Calculated properties

YAlN2 [P3121]
functional: r2SCAN, of the electrons alone, at long wavelengths
birefringence δ: 0.039
refractive index (RI): 2.371

O6UW [R-3]
functional: r2SCAN+U, of the electrons alone, at long wavelengths
birefringence δ: 0.050
refractive index (RI): 2.531

K2HfSi3O9 [P63/m]
functional: HSE06, of the electrons alone, at long wavelengths
birefringence δ: 0.032
refractive index (RI): 1.607

DyNO4 [Pcca]
functional: r2SCANh, of the electrons alone, at long wavelengths
birefringence δ: 0.049
refractive index (RI): 1.767

CaLi2Sn2Te4 [R-3m]
functional: r2SCAN, of the electrons alone, at long wavelengths
birefringence δ: 0.369
refractive index (RI): 3.227

dreyerite (bismuth orthovanadate)
functional: HSE06, of the electrons alone, at long wavelengths
birefringence δ: 0.298
refractive index (RI): 2.226
lab value: BiVO4 (phase not stated): refractive index 2.45 (at 670 nm, mean index)